Computed values

| Formula | Space group | Theory | Remark | Result |
|---|---|---|---|---|
| YPtBi | F-43m | r2SCAN+rVV10 | - | volume of the unit cell (Z = 4) 298.1 Å³ |
| CuLaC2O6 | No. 148 | SevenNet-0 (machine-learned potential) | - | volume of the unit cell (hexagonal axes, Z = 3) 364.3 Å³; volume per atom 12.14 Å³ |
| NiCd3 | Pm-3m | r²SCAN | - | volume of the unit cell (Z = 1) 70.48 Å³ |
| Sn3In6Te11Se | Cm | r2SCAN+rVV10 | - | volume of the unit cell 1308 Å³; number of atoms in the cell 42 |
| LuSbSe | No. 129 | rev-vdW-DF2 | - | volume of the unit cell 145.7 Å³; number of formula units Z 2 |
| Hf5ZrGa2O2 | Amm2 | SevenNet-l3i5 (machine-learned potential) | - | volume of the unit cell 337.4 Å³; number of formula units Z 2 |
| potassium vanadium oxide (K3VO4) | No. 198 | r²SCAN | - | volume of the unit cell (Z = 4) 564.8 Å³ |
| Cd4S2TeSe | No. 119 | LAK | - | volume of the unit cell 389.9 Å³; number of formula units Z 2; volume per atom 24.37 Å³ |
| Cd4OS3 | No. 31 | PBEsol | - | volume of the unit cell 357.9 Å³; number of formula units Z 2 |
| gold aluminum sulfide (AuAlS2) | No. 84 | PBEsol | doubtful: it relaxed to a cell whose proportions differ from the given one's by over 8% | volume of the unit cell 199.9 Å³; number of formula units Z 2 |
| B4AlSbP2As2 | Imm2 | PBEsol | - | volume of the unit cell (20 atoms) 297.5 Å³; volume per atom 14.87 Å³ |
| copper nickel oxide (Cu2NiO4) | No. 160 | r²SCAN | - | volume of the unit cell (hexagonal axes, Z = 6) 411.6 Å³; volume per atom 9.800 Å³ |
| MgHg3Te4 | P-43m | LDA | - | volume of the unit cell 266.8 Å³; number of atoms in the cell 8 |
| gold indium selenide (AuInSe4) | No. 12 | PBEsol | - | volume of the unit cell 275.1 Å³; number of atoms in the cell 12 |
| indium tungsten oxide (In2WO6) | No. 162 | SevenNet-0+D3(BJ) (machine-learned potential) | - | volume of the unit cell 109.2 Å³; number of formula units Z 1 |
| chromium rhenium oxide (CrReO4) | No. 12 | r2SCAN+U | - | volume of the unit cell (Z = 4) 246.7 Å³ |
| NbTaO4 | Pmn21 | r²SCAN | - | volume of the unit cell 141.9 Å³; number of atoms in the cell 12 |
| In3Ga5Se5S3 | No. 156 | HSE06+D3(BJ) | - | volume of the unit cell 386.5 Å³; number of formula units Z 1 |
| BaSrHfTiO6 | No. 8 | r²SCAN | - | volume of the unit cell 264.5 Å³; number of atoms in the cell 20; volume per atom 13.22 Å³ |
| Pb3Cd2S4Se | R3m | PET-OMat-S (machine-learned potential) | - | volume of the unit cell (hexagonal axes) 751.0 Å³; number of formula units Z 3 |
| Pt-Zn-Al compound Pt5ZnAl2 | No. 65 | r²SCAN | - | volume of the unit cell 231.5 Å³; number of atoms in the cell 16 |
| Pb3ZnSe3Te | R3m | GFN1-xTB (tight binding) | - | volume of the unit cell (hexagonal axes) 621.2 Å³; number of atoms in the cell 24 |
| ordered Ge0.5Si0.5C | No. 25 | LDA | - | volume of the unit cell 45.55 Å³; number of atoms in the cell 4 |
| rubidium silver cadmium selenide (RbAgCdSe2) | No. 119 | HSE06 | - | volume of the unit cell (Z = 2) 282.2 Å³; volume per atom 28.22 Å³ |
| Mg-Pt-In compound MgPt2In | No. 139 | SCAN+rVV10 | - | volume of the unit cell 127.1 Å³; number of atoms in the cell 8; volume per atom 15.88 Å³ |
| ordered Ta0.5Nb0.5Sb | No. 44 | PBEsol | - | volume of the unit cell 165.4 Å³; number of atoms in the cell 8; volume per atom 20.68 Å³ |
| lead cadmium selenide (PbCd3Se4) | No. 121 | MACE-MPA-0 (machine-learned potential) | - | volume of the unit cell (16 atoms) 526.8 Å³ |
| Li10Fe9O19 | C2/m | r2SCAN+U | - | volume of the unit cell (Z = 2) 676.4 Å³ |
| Cd2TeO | No. 115 | PET-OMat-S (machine-learned potential) | - | volume of the unit cell (Z = 1) 100.2 Å³; volume per atom 25.05 Å³ |
| RbCr4O8 | I4/m | r2SCAN+U | - | volume of the unit cell 285.7 Å³; number of atoms in the cell 26 |
| magnesium indium selenide (MgIn2Se4) | No. 97 | PET-OMat-S (machine-learned potential) | - | volume of the unit cell 377.3 Å³; number of atoms in the cell 14; volume per atom 26.95 Å³ |
| Mn3BN3 | No. 123 | PBEsol | - | volume of the unit cell 58.32 Å³; number of atoms in the cell 7 |